When electrons in PrP [Fm-3m] is calculated with r2SCAN with spin–orbit coupling (remark: The undoped crystal's own electrons and holes change the coefficient by 10 μV/K or more up to 10²⁰ per cm³ at 300 K, up to 10²⁰ at 600 K and up to 10²⁰ at 900 K, and the second set's often at heavier doping and lower temperature too. Those values hang on the overlap, and on giving electrons and holes the same relaxation time. r2SCAN can close a real gap. In the DFT code and without spin-orbit coupling, HSE06 gives these bands no gap), the thermopower S with 1e+18 carriers/cm³ at 300 K is -4 μV K⁻¹, the thermopower S with 1e+19 carriers/cm³ at 300 K is -5 μV K⁻¹, the thermopower S with 1e+20 carriers/cm³ at 300 K is -8 μV K⁻¹ and the thermopower S with 1e+21 carriers/cm³ at 300 K is -18 μV K⁻¹.
We ran HSE06 with spin–orbit coupling on holes in Mg2ZnCrN4 [I-42m] and found that its thermopower S with 1e+18 carriers/cm³ at 300 K is 710 μV K⁻¹, its thermopower S with 1e+19 carriers/cm³ at 300 K is 512 μV K⁻¹, its thermopower S with 1e+20 carriers/cm³ at 300 K is 316 μV K⁻¹ and its thermopower S with 1e+21 carriers/cm³ at 300 K is 133 μV K⁻¹.
When holes in AlTi4N3 [P63/mmc] is calculated with r2SCAN with spin–orbit coupling (remark: The undoped crystal's own electrons and holes change the coefficient by 10 μV/K or more up to 10²¹ per cm³ at 300 K, up to 10²¹ at 600 K and up to 10²¹ at 900 K, and the second set's often at heavier doping and lower temperature too. Those values, of which some even have their sign reversed, hang on the overlap, and on giving electrons and holes the same relaxation time. r2SCAN can close a real gap. HSE06 gives these bands no gap), the thermopower S with 1e+21 carriers/cm³ at 300 K is 11 μV K⁻¹.
When holes in C6H3Li2N3O7 [P21] is calculated with HSE06 with spin–orbit coupling (remark: The holes are so heavy that they may hop rather than move in bands, which the calculation assumes), the thermopower S with 1e+18 carriers/cm³ at 300 K is 722 μV K⁻¹, the thermopower S with 1e+19 carriers/cm³ at 300 K is 524 μV K⁻¹, the thermopower S with 1e+20 carriers/cm³ at 300 K is 327 μV K⁻¹ and the thermopower S with 1e+21 carriers/cm³ at 300 K is 135 μV K⁻¹.
When holes in Sr3Al4O9 [P-1] is calculated with r2SCAN with spin–orbit coupling (remark: The holes are so heavy that they may hop rather than move in bands, which the calculation assumes), the thermopower S with 1e+18 carriers/cm³ at 300 K is 752 μV K⁻¹, the thermopower S with 1e+19 carriers/cm³ at 300 K is 554 μV K⁻¹, the thermopower S with 1e+20 carriers/cm³ at 300 K is 355 μV K⁻¹ and the thermopower S with 1e+21 carriers/cm³ at 300 K is 161 μV K⁻¹.
We ran HSE06 with spin–orbit coupling on electrons in the conduction band of CaO<sub>4</sub>Zn<sub>3</sub> [Amm2] and found that its thermopower S with 1e+18 carriers/cm³ at 300 K is -333 μV K⁻¹, its thermopower S with 1e+19 carriers/cm³ at 300 K is -152 μV K⁻¹ and its thermopower S with 1e+20 carriers/cm³ at 300 K is -41 μV K⁻¹.
When p-type conduction in orthorhombic BaCaTa2O7 [Immm, orthorhombic] is calculated with r2SCAN with spin–orbit coupling, the thermopower S with 1e+18 carriers/cm³ at 300 K is 658 μV K⁻¹, the thermopower S with 1e+19 carriers/cm³ at 300 K is 460 μV K⁻¹, the thermopower S with 1e+20 carriers/cm³ at 300 K is 260 μV K⁻¹ and the thermopower S with 1e+21 carriers/cm³ at 300 K is 51 μV K⁻¹.
We ran r2SCAN with spin–orbit coupling on electrons in the conduction band of O<sub>3</sub>PbZr [Pba2] and found that its thermopower S with 1e+18 carriers/cm³ at 300 K is -476 μV K⁻¹, its thermopower S with 1e+19 carriers/cm³ at 300 K is -282 μV K⁻¹, its thermopower S with 1e+20 carriers/cm³ at 300 K is -114 μV K⁻¹ and its thermopower S with 1e+21 carriers/cm³ at 300 K is -28 μV K⁻¹.